First-principles data

Formula & Space group & Method & Cell volume V (hexagonal axes) [Å³] & Number of formula units Z \\
\hline
CuBO2 delafossite & - & r²SCANh & 89.52 & 3 \\
ZnMgO2 & R3m & DFT-PBEsol & 285.0 & 6 \\